Simulation summary

formula; symmetry; theory; remark; result
Ca4As2HI; R-3m; PET-OMat-S (machine-learned potential); -; lowest Γ-point phonon frequency excluding acoustic modes (imaginary reported as negative) 46.39 cm-1
trigonal CaBiAsO₆; P312; BEEF-vdW; without LO-TO splitting; top zone-centre optical mode 612 cm-1